r²SCAN run on Ta2CrMn3 (No. 166) (remark: doubtful) finished: unit cell volume (hexagonal axes) = 249.3 Å³, number of formula units Z = 3, volume per atom = 13.85 Å³
MACE-MPA-0 (machine-learned potential) run on Fe4Pt (No. 87) finished: volume of the unit cell = 128.4 Å³, number of formula units Z = 2
GGA-PBEsol run on IrRhZnGa (F-43m) finished: unit cell volume = 213.6 Å³, number of atoms in the cell = 16
PBEsol+D3 run on K2MgGeS4 (No. 121) finished: unit cell volume (Z = 2) = 360.1 Å³
r2SCAN+rVV10 run on Mg5P2ON6 (Cmc21) finished: cell volume (56 atoms) = 605.9 Å³
r²SCAN run on RbK3(SeO3)2 (No. 147) finished: unit cell volume = 239.2 Å³, number of formula units Z = 1
PET-OMat-S (machine-learned potential) run on BaCaMn2O5 (No. 123) (remark: not the ground state) finished: conventional cell volume = 119.1 Å³, number of atoms in the cell = 9
r²SCAN run on RhAl8 (No. 139) finished: unit-cell volume = 275.0 Å³, number of formula units Z = 2, volume per atom = 15.28 Å³
r2SCAN+rVV10 run on Zn4S2SeTe (No. 38) finished: cell volume = 354.9 Å³, number of formula units Z = 2
GGA-PBEsol run on chromium(III) tantalate (CrTaO4) (No. 65) finished: unit cell volume (12 atoms) = 128.6 Å³, volume per atom = 10.72 Å³
vdW-DF2 run on copper(II) metaarsenite (CuAs2O4) (No. 135) finished: volume of the unit cell (28 atoms) = 472.4 Å³
r²SCAN run on Cs3W2Si2N8 (Pmm2) finished: unit cell volume (Z = 2) = 577.5 Å³, volume per atom = 19.25 Å³
r2SCAN+rVV10 run on Ir3Te8 (No. 148) finished: unit-cell volume (hexagonal axes) = 807.5 Å³, number of formula units Z = 3
r²SCAN run on Li2SiSe2S (No. 36) finished: unit cell volume = 523.2 Å³, number of formula units Z = 4
PET-OMat-S (machine-learned potential) run on TiMo (P4/nmm) finished: cell volume V (4 atoms) = 65.02 Å³, volume per atom = 16.26 Å³
r²SCAN run on Bi31RuO32Se16 (No. 99) finished: unit-cell volume = 1486 Å³, number of formula units Z = 1